DFT results

## SrHfP2 (R-3m, rhombohedral)
r²SCAN results
total magnetic moment: 0.00 μB/formula unit

## CoPd3 (I4/mmm, tetragonal)
HSE results
total magnetic moment: 3.13 μB/formula unit

## cubic bismuth stannate
HSE results
total magnetic moment: 0.00 μB/formula unit

## RaBa (Cmcm, orthorhombic)
r²SCAN results
total magnetic moment: 0.00 μB/formula unit

## ZnHfWO6 (R3, rhombohedral)
r²SCANh results
total magnetic moment: 0.00 μB/formula unit

## calcium hexafluorophosphate (P-4m2, tetragonal)
r²SCAN+rVV10 results
total magnetic moment: 0.00 μB/formula unit

## TaCo2 (Fd-3m, cubic)
r²SCAN results
total magnetic moment: 3.13 μB/formula unit

## Fe3Co4 (I4/mmm, tetragonal)
GGA-PBEsol results
total magnetic moment: 14.82 μB/formula unit

## Y5Co5Al (Cmcm, orthorhombic)
r²SCAN results
total magnetic moment: 0.00 μB/formula unit

## SrCa2Fe6As6 (C2/m, monoclinic)
GGA-PBE results
total magnetic moment: 0.00 μB/formula unit

## pyrochlore Mn2In2O7
r²SCAN+U results
total magnetic moment: 6.00 μB/formula unit

## Fe2ScSe4 (P-1)
r²SCAN results
total magnetic moment: 0.00 μB/formula unit

## tusionite (MnB2SnO6)
PBE+U results
total magnetic moment: 0.00 μB/formula unit

## vanadium beryllide (I4/mmm, tetragonal)
r²SCAN results
total magnetic moment: 0.00 μB/formula unit

## FeCo4Pd (P6/mmm, hexagonal)
GGA-PBEsol results
remark: another spin order may be lower
total magnetic moment: 9.68 μB/formula unit

## InAlVCl6 (P-31c, trigonal)
r²SCAN+U+rVV10 results
total magnetic moment: 0.00 μB/formula unit